## CdAs2 (cadmium diarsenide) (Pna21)
LDA results
unit cell volume (Z = 4): 314.3 Å³
volume per atom: 26.19 Å³

## CuAlO2 (Pna21)
HSE06 results
unit cell volume (16 atoms): 178.1 Å³

## Na2GaAlSn4 (P21)
r2SCAN results
unit cell volume: 434.6 Å³
number of formula units Z: 2

## Sn3CGe2 (I-4m2)
r2SCAN results
unit cell volume (12 atoms): 288.7 Å³
volume per atom: 24.06 Å³

## SrTe (P63/mmc)
r2SCAN results
unit cell volume (4 atoms): 153.0 Å³

## Zn3Bi2S2Cl8 (C2/m)
SevenNet-l3i5+D3(BJ) (machine-learned potential) results
unit cell volume (30 atoms): 716.8 Å³
volume per atom: 23.89 Å³

## HfPbO4 (I-4m2)
r2SCAN results
unit cell volume: 179.8 Å³
number of formula units Z: 2

## Au3Sn2Bi (P21/m)
r2SCAN results
unit cell volume: 287.1 Å³
number of atoms in the cell: 12

## K4Mg4Sb3As (I4mm)
PBEsol results
unit cell volume: 724.1 Å³
number of atoms in the cell: 24

## Ni2ZrSn (Fm-3m)
B3LYP results
unit cell volume: 254.6 Å³
number of atoms in the cell: 16

## SnGeSb4Te8 (Cm)
PET-MAD-S 1.6 (machine-learned potential) results
unit cell volume: 957.0 Å³
number of atoms in the cell: 28

## Sr2CuO2I (R-3m)
r²SCAN+rVV10 results
unit cell volume (hexagonal axes, 18 atoms): 423.9 Å³